Computed values

crystal, symmetry, system, theory, remark, result
Ag3TiF7, "R3m, No. 160", hole transport, r2SCAN with spin–orbit coupling, "The holes are so heavy that they may hop rather than move in bands, which the calculation assumes", Seebeck coefficient at 300 K (doping 1e+18 per cm³) 875 μV/K; Seebeck coefficient at 300 K (doping 1e+19 per cm³) 676 μV/K; Seebeck coefficient at 300 K (doping 1e+20 per cm³) 478 μV/K; Seebeck coefficient at 300 K (doping 1e+21 per cm³) 279 μV/K
stillwellite-type barium borophosphate, -, conduction-band electrons, r2SCAN with spin–orbit coupling, -, Seebeck coefficient at 300 K (doping 1e+18 per cm³) -402 μV/K; Seebeck coefficient at 300 K (doping 1e+19 per cm³) -212 μV/K; Seebeck coefficient at 300 K (doping 1e+20 per cm³) -68 μV/K